Q: What does HSE06 hybrid DFT give for a (001) slab of ordered Hf0.875Ti0.125O2 in #2 (outermost layer 2 O, subsurface HfTi, from the bulk band edges)?
A: The CBM depth below vacuum is 3.11 eV.

Q: What does r2SCAN+rVV10 give for a (10-12) slab of Rb3Sb2Br9 in #164 (outermost layer half a plane of Br, subsurface Sb, from the bulk band edges)?
A: The CBM depth below vacuum is 3.92 eV.

Q: What does r2SCAN+U give for a (201) slab of Sr3CoNb2O9 (strontium cobalt niobium oxide) in #12 (outermost layer Sr3O3, subsurface CoNb2O6, from the bulk band edges)?
A: The CBM depth below vacuum is 1.33 eV.

Q: What does HSE06 hybrid DFT give for a (10-11) slab of ordered MgSe0.5S0.5 in #166 (outermost layer half a plane of Se, subsurface Mg, from the bulk band edges)?
A: The CBM depth below vacuum is 3.29 eV.

Task: estimate the r2SCAN+rVV10 result for a (10-1) slab of Ba2TiSe4 (barium titanium selenide) in #11 (outermost layer Ba, subsurface Se, from the bulk band edges).
Answer: CBM depth below vacuum 2.35 eV

Q: What does rev-vdW-DF2 give for a (010) slab of ordered AlAs0.4Sb0.6 in #8 (film 8.4 angstroms in thickness)?
A: The CBM depth below vacuum is 4.28 eV.

Task: estimate the r2SCAN meta-GGA result for a (100) slab of Sr3Ga4O9 (strontium gallium oxide) in #2 (outermost layer O, subsurface Sr, from the bulk band edges).
Answer: CBM depth below vacuum 1.99 eV

Task: estimate the HSE06 hybrid DFT result for a (001) slab of Sr2SnO4 (strontium tin oxide) in #64 (outermost layer half a plane of O, subsurface O, from the bulk band edges).
Answer: CBM depth below vacuum 2.45 eV

Q: What does rVV10 give for the (111) surface of Ba2OsH6 in Fm-3m (4.6 Å film)?
A: The CBM depth below vacuum is 1.31 eV.

Task: estimate the HSE06 hybrid DFT result for a (10-11) slab of TiBr2 (titanium bromide) in #164 (outermost layer Br, subsurface Ti, from the bulk band edges).
Answer: CBM depth below vacuum 3.36 eV

Task: estimate the r2SCAN meta-GGA result for a (100) slab of GaCrSnO6 (gallium chromium tin oxide) in #102 (outermost layer 3 O, subsurface GaCrSn, from the bulk band edges).
Answer: CBM depth below vacuum 6.89 eV

Q: What does r2SCAN meta-GGA give for the (10-1) surface of AgHgPS4 in Pc (ending in half a plane of S over S and AgHgP, from the bulk band edges)?
A: The CBM depth below vacuum is 4.82 eV.

Q: What does r2SCAN meta-GGA give for a (010) slab of alpha-Zn3V2O8 (outermost layer half a plane of ZnO2, subsurface VO2, from the bulk band edges)?
A: The CBM depth below vacuum is 4.68 eV.

Task: estimate the HSE06 hybrid DFT result for a (101) slab of BeGeSb2 in #122 (outermost layer half a plane of Sb, subsurface Be, from the bulk band edges).
Answer: CBM depth below vacuum 3.91 eV

Task: estimate the r2SCAN meta-GGA result for a (11-20) slab of AuAlS2 (gold aluminum sulfide) in #194 (outermost layer AuAlS2, subsurface AuAlS2, from the bulk band edges).
Answer: CBM depth below vacuum 4.31 eV

Q: What does HSE06 hybrid DFT give for a (120) slab of GeO in #29 (outermost layer Ge, subsurface O, from the bulk band edges)?
A: The CBM depth below vacuum is 2.58 eV.